With r2SCAN+U, we obtain for Fe2V(PO4)3 (space group C2/c, monoclinic) a vibrational entropy (50 K) of 16 J/(mol K), a vibrational entropy (100 K) of 65 J/(mol K), a vibrational entropy (200 K) of 182 J/(mol K), a vibrational entropy (298 K) of 284 J/(mol K), a vibrational entropy (600 K) of 526 J/(mol K) and a vibrational entropy (1000 K) of 734 J/(mol K). With r2SCAN, quasi-harmonic to first order, at constant pressure, with the electrons' part, if any, we obtain for MgMn2As2 (space group P-3m1) a heat capacity at constant pressure at 300 K by r2SCAN of 120.5 J/(mol K). With DFT (r2SCAN), we obtain for glassy Co0.57Cr0.3B0.13 (remark: a learned potential made the glass) a vibrational entropy at 300 K of 3.20 k_B per atom and a zero-point energy of 44.4 meV/atom. Calculations on CuCo2Sn2 (space group Pmma) with PBEsol+DMFT yield an electronic heat capacity coefficient γ of 13.755 mJ/(mol K²). Calculations on Te0.49S0.23Si0.16Sb0.12 glass with r2SCAN+rVV10 (remark: a learned potential made the glass) yield a vibrational entropy at 300 K of 4.94 k_B per atom and a zero-point energy of 31.6 meV/atom. Calculations on Sc2Hf2Sn2C (space group I4/mmm) with DFT (r2SCAN) yield an energy above hull of 80 meV/atom, a cohesive energy of 5.71 eV/atom, a states at Fermi level of 0.71 per eV per atom, an unenhanced Sommerfeld coefficient of 11.76 mJ/(mol K²), a density of 7.84 g/cm³ and a formation energy with spin-orbit coupling of -0.722 eV/atom. Calculations on Hf4Ru5Ga (space group P4/mmm, tetragonal) with DFT (r2SCAN) yield an energy above hull of 7 meV/atom, a cohesive energy of 6.76 eV/atom, a states at Fermi level of 0.19 per eV per atom, an unenhanced Sommerfeld coefficient of 4.4 mJ/(mol K²), a density of 13.21 g/cm³ and a formation energy with spin-orbit coupling of -0.796 eV/atom. Calculations on Sc6SbTe2 (space group Pnma) with DFT (r2SCAN) yield an energy above hull of 0.0 meV/atom, a cohesive energy of 4.39 eV/atom, a states at Fermi level of 0.70 per eV per atom, an unenhanced Sommerfeld coefficient of 14.76 mJ/(mol K²), a density of 5.00 g/cm³ and a formation energy with spin-orbit coupling of -0.916 eV/atom. Calculations on TlCu2InS4 (space group I-4, tetragonal) with DFT (r2SCAN) yield an energy above hull of 19 meV/atom, a cohesive energy of 3.49 eV/atom, a states at Fermi level of 0.008 per eV per atom, an unenhanced Sommerfeld coefficient of 0.144 mJ/(mol K²), a density of 5.49 g/cm³ and a formation energy with spin-orbit coupling of -0.474 eV/atom. With DFT (r2SCAN), we obtain for Ba2Pt6SnSi (space group C2/m) an energy above hull of 36 meV/atom, a cohesive energy of 5.41 eV/atom, a states at Fermi level of 0.26 per eV per atom, an unenhanced Sommerfeld coefficient of 6.2 mJ/(mol K²), a density of 11.75 g/cm³ and a formation energy with spin-orbit coupling of -0.760 eV/atom. With DFT (r2SCAN), we obtain for SrAg2InS4 (space group I-42m, tetragonal) an energy above hull of 22 meV/atom, a cohesive energy of 3.63 eV/atom, a states at Fermi level of 0.26 per eV per atom, an unenhanced Sommerfeld coefficient of 4.96 mJ/(mol K²) and a density of 4.93 g/cm³. With DFT (r2SCAN), we obtain for NiRh2Pt (space group P4mm, tetragonal) an energy above hull of 45 meV/atom, a cohesive energy of 5.32 eV/atom, a states at Fermi level of 1.14 per eV per atom, an unenhanced Sommerfeld coefficient of 10.72 mJ/(mol K²), a density of 14.21 g/cm³ and a formation energy with spin-orbit coupling of -0.019 eV/atom. With PBEsol+DMFT, we obtain for Hf2Co6B (space group Fm-3m) (+1.5% biaxial strain in the (001) plane, other dimensions held) an electronic heat capacity coefficient γ of 34.965 mJ/(mol K²). With DFT (r2SCAN), we obtain for AgAl3 (space group R-3m, rhombohedral) an energy above hull of 16 meV/atom, a cohesive energy of 3.42 eV/atom, a states at Fermi level of 0.32 per eV per atom, an unenhanced Sommerfeld coefficient of 3.04 mJ/(mol K²) and a density of 4.81 g/cm³. With DFT (r2SCAN), we obtain for Sc6Co5Pd (space group Cmmm, orthorhombic) an energy above hull of 8 meV/atom, a cohesive energy of 4.73 eV/atom, a states at Fermi level of 0.36 per eV per atom, an unenhanced Sommerfeld coefficient of 10.2 mJ/(mol K²) and a density of 5.81 g/cm³. Calculations on Co14Al (space group P4_2/mnm, tetragonal) with DFT (r2SCAN) yield an energy above hull of 94 meV/atom, a cohesive energy of 4.63 eV/atom, a states at Fermi level of 0.92 per eV per atom, an unenhanced Sommerfeld coefficient of 32.4 mJ/(mol K²) and a density of 8.56 g/cm³.